First-principles data

Q: What does r²SCAN+SOC give for Ga3PTe3 in Cm (remark: The undoped crystal's own electrons and holes change the coefficient by 10 μV/K or more up to 10¹⁹ per cm³ at 300 K, up to 10²⁰ at 600 K and up to 10²⁰ at 900 K, and the second set's often at heavier doping and lower temperature too. Those values, of which some even have their sign reversed, hang on the gap, and on giving electrons and holes the same relaxation time. r2SCAN usually makes a gap too narrow. HSE06 gives these bands a gap of 0.38 eV)?
A: The relaxation-time-normalized electrical conductivity of the undoped crystal along its most conductive axis at 300 K is 0.68 ×10¹⁸ per Ω m s, the relaxation-time-normalized electrical conductivity of the undoped crystal along its most conductive axis at 600 K is 3.3 ×10¹⁸ per Ω m s, the relaxation-time-normalized electrical conductivity of the undoped crystal along its most conductive axis at 900 K is 8.2 ×10¹⁸ per Ω m s, the second-largest eigenvalue of the σ/τ tensor at zero doping and 300 K is 0.45 ×10¹⁸ per Ω m s, the second-largest eigenvalue of the σ/τ tensor at zero doping and 600 K is 2.4 ×10¹⁸ per Ω m s and the second-largest eigenvalue of the σ/τ tensor at zero doping and 900 K is 5.9 ×10¹⁸ per Ω m s.

Q: What does r²SCAN+SOC give for CdY2Ge2 in P4/mbm (remark: The undoped crystal's own electrons and holes change the coefficient by 10 μV/K or more up to 10²¹ per cm³ at 300 K, up to 10²¹ at 600 K and up to 10²¹ at 900 K, and the second set's often at heavier doping and lower temperature too. Those values, of which some even have their sign reversed, hang on the overlap, and on giving electrons and holes the same relaxation time. r2SCAN can close a real gap. HSE06 gives these bands no gap)?
A: The intrinsic electrical conductivity in the a direction divided by the relaxation time at 300 K is 140 ×10¹⁸ per Ω m s, the intrinsic electrical conductivity in the a direction divided by the relaxation time at 600 K is 140 ×10¹⁸ per Ω m s, the intrinsic electrical conductivity in the a direction divided by the relaxation time at 900 K is 150 ×10¹⁸ per Ω m s, the σcc/τ at zero doping and T = 300 K is 220 ×10¹⁸ per Ω m s, the σcc/τ at zero doping and T = 600 K is 220 ×10¹⁸ per Ω m s and the σcc/τ at zero doping and T = 900 K is 220 ×10¹⁸ per Ω m s.

Task: estimate the r²SCAN+SOC result for Cd7ZnTe8 in F-43m (remark: The undoped crystal's own electrons and holes change the coefficient by 10 μV/K or more up to 10¹⁸ per cm³ at 900 K, and the second set's often at heavier doping and lower temperature too. Those values hang on the gap, and on giving electrons and holes the same relaxation time. r2SCAN usually makes a gap too narrow. HSE06 gives these bands a gap of 1.32 eV).
Answer: σ/τ at zero doping and T = 600 K 0.00028 ×10¹⁸ per Ω m s and σ/τ at zero doping and T = 900 K 0.012 ×10¹⁸ per Ω m s

Q: What does HSE06+SOC give for Cs3Bi in Fm-3m?
A: The σ/τ at zero doping and T = 300 K is 5.9e-05 ×10¹⁸ per Ω m s, the σ/τ at zero doping and T = 600 K is 0.029 ×10¹⁸ per Ω m s and the σ/τ at zero doping and T = 900 K is 0.29 ×10¹⁸ per Ω m s.

Task: estimate the HSE06+SOC result for BaLi2Si in Pmmn.
Answer: σ/τ at zero doping and T = 300 K 6.6 ×10¹⁸ per Ω m s, σ/τ at zero doping and T = 600 K 9.7 ×10¹⁸ per Ω m s and σ/τ at zero doping and T = 900 K 13 ×10¹⁸ per Ω m s

Q: What does r²SCAN+SOC give for Ga2AuAgTe4 in I-4 (remark: The undoped crystal's own electrons and holes change the coefficient by 10 μV/K or more up to 10¹⁸ per cm³ at 300 K, up to 10¹⁹ at 600 K and up to 10¹⁹ at 900 K, and the second set's often at heavier doping and lower temperature too. Those values, of which some even have their sign reversed, hang on the gap, and on giving electrons and holes the same relaxation time. r2SCAN usually makes a gap too narrow. HSE06 gives these bands a gap of 0.58 eV)?
A: The σ/τ at zero doping and T = 300 K is 0.037 ×10¹⁸ per Ω m s, the σ/τ at zero doping and T = 600 K is 0.38 ×10¹⁸ per Ω m s and the σ/τ at zero doping and T = 900 K is 1.0 ×10¹⁸ per Ω m s.

Task: estimate the r²SCAN+SOC result for Cs2Pt in P63/mmc (remark: The undoped crystal's own electrons and holes change the coefficient by 10 μV/K or more up to 10¹⁸ per cm³ at 900 K, and the second set's often at heavier doping and lower temperature too. Those values hang on the gap, and on giving electrons and holes the same relaxation time. HSE06 gives these bands a gap of 2.17 eV; The holes are so heavy that they may hop rather than move in bands, which the calculation assumes).
Answer: σ/τ at zero doping and T = 900 K 0.0037 ×10¹⁸ per Ω m s

Task: estimate the HSE06+SOC result for InBiTe in Pnma.
Answer: σcc/τ at zero doping and T = 300 K 0.00041 ×10¹⁸ per Ω m s, σcc/τ at zero doping and T = 600 K 0.037 ×10¹⁸ per Ω m s and σcc/τ at zero doping and T = 900 K 0.23 ×10¹⁸ per Ω m s

Q: What does r²SCAN+SOC give for ScCuSb2S5 in Cmc21 (remark: The undoped crystal's own electrons and holes change the coefficient by 10 μV/K or more up to 10¹⁸ per cm³ at 900 K, and the second set's often at heavier doping and lower temperature too. Those values hang on the gap, and on giving electrons and holes the same relaxation time. r2SCAN usually makes a gap too narrow. HSE06 gives these bands a gap of 1.53 eV)?
A: The σ/τ at zero doping and T = 600 K is 0.00049 ×10¹⁸ per Ω m s and the σ/τ at zero doping and T = 900 K is 0.020 ×10¹⁸ per Ω m s.

Q: What does HSE06+SOC give for Bi2Ba2S5 in C2/m?
A: The σ/τ at zero doping and T = 600 K is 3.9e-05 ×10¹⁸ per Ω m s and the σ/τ at zero doping and T = 900 K is 0.0048 ×10¹⁸ per Ω m s.

Q: What does r²SCAN+SOC give for Cu2MgO4 in I41/a (remark: The undoped crystal's own electrons and holes change the coefficient by 10 μV/K or more up to 10¹⁸ per cm³ at 600 K and up to 10¹⁹ at 900 K, and the second set's often at heavier doping and lower temperature too. Those values, of which some even have their sign reversed, hang on the gap, and on giving electrons and holes the same relaxation time. r2SCAN usually makes a gap too narrow; The holes are so heavy that they may hop rather than move in bands, which the calculation assumes)?
A: The intrinsic electrical conductivity in the a direction divided by the relaxation time at 600 K is 0.0022 ×10¹⁸ per Ω m s, the intrinsic electrical conductivity in the a direction divided by the relaxation time at 900 K is 0.069 ×10¹⁸ per Ω m s, the σcc/τ at zero doping and T = 600 K is 0.0012 ×10¹⁸ per Ω m s and the σcc/τ at zero doping and T = 900 K is 0.041 ×10¹⁸ per Ω m s.

Task: estimate the r²SCAN+SOC result for AuKTe in P63/mmc (remark: The undoped crystal's own electrons and holes change the coefficient by 10 μV/K or more up to 10²⁰ per cm³ at 300 K, up to 10²⁰ at 600 K and up to 10²⁰ at 900 K, and the second set's often at heavier doping and lower temperature too. Those values, of which some even have their sign reversed, hang on the overlap, and on giving electrons and holes the same relaxation time. r2SCAN can close a real gap).
Answer: σ/τ at zero doping and T = 300 K 5.8 ×10¹⁸ per Ω m s, σ/τ at zero doping and T = 600 K 9.8 ×10¹⁸ per Ω m s and σ/τ at zero doping and T = 900 K 14 ×10¹⁸ per Ω m s

Q: What does r²SCAN+SOC give for In2TeSe2 in I41md?
A: The intrinsic electrical conductivity in the a direction divided by the relaxation time at 900 K is 0.00018 ×10¹⁸ per Ω m s and the σcc/τ at zero doping and T = 900 K is 0.00017 ×10¹⁸ per Ω m s.

Task: estimate the r²SCAN+SOC result for TiS2 in R-3m (remark: The undoped crystal's own electrons and holes change the coefficient by 10 μV/K or more up to 10¹⁹ per cm³ at 300 K, up to 10²⁰ at 600 K and up to 10²⁰ at 900 K, and the second set's often at heavier doping and lower temperature too. Those values hang on the gap, and on giving electrons and holes the same relaxation time. r2SCAN usually makes a gap too narrow. HSE06 gives these bands a gap of 0.61 eV).
Answer: intrinsic electrical conductivity in the a direction divided by the relaxation time at 300 K 0.40 ×10¹⁸ per Ω m s, intrinsic electrical conductivity in the a direction divided by the relaxation time at 600 K 4.4 ×10¹⁸ per Ω m s, intrinsic electrical conductivity in the a direction divided by the relaxation time at 900 K 12 ×10¹⁸ per Ω m s, σcc/τ at zero doping and T = 300 K 0.036 ×10¹⁸ per Ω m s, σcc/τ at zero doping and T = 600 K 0.34 ×10¹⁸ per Ω m s and σcc/τ at zero doping and T = 900 K 1.2 ×10¹⁸ per Ω m s

Task: estimate the r²SCAN+SOC result for AlZnSbTe in R3m.
Answer: intrinsic electrical conductivity in the a direction divided by the relaxation time at 900 K 0.00063 ×10¹⁸ per Ω m s and σcc/τ at zero doping and T = 900 K 0.00046 ×10¹⁸ per Ω m s

Q: What does r²SCAN+SOC give for ZnCu2SiTe2S2 in C2 (remark: The undoped crystal's own electrons and holes change the coefficient by 10 μV/K or more up to 10¹⁸ per cm³ at 900 K, and the second set's often at heavier doping and lower temperature too. Those values hang on the gap, and on giving electrons and holes the same relaxation time. r2SCAN usually makes a gap too narrow. HSE06 gives these bands a gap of 1.66 eV)?
A: The σ/τ at zero doping and T = 600 K is 0.00020 ×10¹⁸ per Ω m s and the σ/τ at zero doping and T = 900 K is 0.013 ×10¹⁸ per Ω m s.

Task: estimate the HSE06+SOC result for RhAsS in Pca21.
Answer: σ/τ at zero doping and T = 900 K 0.00022 ×10¹⁸ per Ω m s

Q: What does HSE06+SOC give for Ba3Ge2N2 in P21/m?
A: The relaxation-time-normalized electrical conductivity of the undoped crystal along its most conductive axis at 300 K is 270 ×10¹⁸ per Ω m s, the relaxation-time-normalized electrical conductivity of the undoped crystal along its most conductive axis at 600 K is 270 ×10¹⁸ per Ω m s, the relaxation-time-normalized electrical conductivity of the undoped crystal along its most conductive axis at 900 K is 270 ×10¹⁸ per Ω m s, the second-largest eigenvalue of the σ/τ tensor at zero doping and 300 K is 9.4 ×10¹⁸ per Ω m s, the second-largest eigenvalue of the σ/τ tensor at zero doping and 600 K is 9.3 ×10¹⁸ per Ω m s and the second-largest eigenvalue of the σ/τ tensor at zero doping and 900 K is 9.3 ×10¹⁸ per Ω m s.

Task: estimate the r²SCAN+SOC result for Mo3Se4S2 in P3m1 (remark: The undoped crystal's own electrons and holes change the coefficient by 10 μV/K or more up to 10¹⁸ per cm³ at 600 K and up to 10¹⁹ at 900 K, and the second set's often at heavier doping and lower temperature too. Those values, of which some even have their sign reversed, hang on the gap, and on giving electrons and holes the same relaxation time. r2SCAN usually makes a gap too narrow. HSE06 gives these bands a gap of 0.83 eV).
Answer: σ/τ at zero doping and T = 300 K 7.7e-05 ×10¹⁸ per Ω m s, σ/τ at zero doping and T = 600 K 0.033 ×10¹⁸ per Ω m s and σ/τ at zero doping and T = 900 K 0.31 ×10¹⁸ per Ω m s

Q: What does HSE06+SOC give for K2AgSb in Cmcm?
A: The intrinsic electrical conductivity in the a direction divided by the relaxation time at 900 K is 0.00016 ×10¹⁸ per Ω m s, the b-axis electrical conductivity per relaxation time σ/τ of the undoped material at 900 K is 0.00016 ×10¹⁸ per Ω m s and the σcc/τ at zero doping and T = 900 K is 0.00061 ×10¹⁸ per Ω m s.

Q: What does HSE06+SOC give for Ag2CdSnS4 in I-42m?
A: The intrinsic electrical conductivity in the a direction divided by the relaxation time at 900 K is 0.0019 ×10¹⁸ per Ω m s and the σcc/τ at zero doping and T = 900 K is 0.0018 ×10¹⁸ per Ω m s.

Task: estimate the r²SCAN+SOC result for InLaTe2 in Amm2 (remark: The undoped crystal's own electrons and holes change the coefficient by 10 μV/K or more up to 10¹⁹ per cm³ at 600 K and up to 10²⁰ at 900 K, and the second set's often at heavier doping and lower temperature too. Those values, of which some even have their sign reversed, hang on the gap, and on giving electrons and holes the same relaxation time. r2SCAN usually makes a gap too narrow. HSE06 gives these bands a gap of 0.41 eV).
Answer: σcc/τ at zero doping and T = 300 K 0.0012 ×10¹⁸ per Ω m s, σcc/τ at zero doping and T = 600 K 0.047 ×10¹⁸ per Ω m s and σcc/τ at zero doping and T = 900 K 0.23 ×10¹⁸ per Ω m s

Task: estimate the HSE06+SOC result for Be2CaAs2 in P-3m1.
Answer: σ/τ at zero doping and T = 600 K 0.00013 ×10¹⁸ per Ω m s and σ/τ at zero doping and T = 900 K 0.0098 ×10¹⁸ per Ω m s

Q: What does r²SCAN+SOC give for ZnMg2N2 in C2/m (remark: The undoped crystal's own electrons and holes change the coefficient by 10 μV/K or more up to 10¹⁹ per cm³ at 900 K, and the second set's often at heavier doping and lower temperature too. Those values hang on the gap, and on giving electrons and holes the same relaxation time. r2SCAN usually makes a gap too narrow. HSE06 gives these bands a gap of 1.71 eV)?
A: The relaxation-time-normalized electrical conductivity of the undoped crystal along its most conductive axis at 600 K is 0.00072 ×10¹⁸ per Ω m s, the relaxation-time-normalized electrical conductivity of the undoped crystal along its most conductive axis at 900 K is 0.036 ×10¹⁸ per Ω m s, the second-largest eigenvalue of the σ/τ tensor at zero doping and 600 K is 0.00054 ×10¹⁸ per Ω m s, the second-largest eigenvalue of the σ/τ tensor at zero doping and 900 K is 0.026 ×10¹⁸ per Ω m s, the undoped σ/τ along the least conducting axis at 600 K is 0.00043 ×10¹⁸ per Ω m s and the undoped σ/τ along the least conducting axis at 900 K is 0.022 ×10¹⁸ per Ω m s.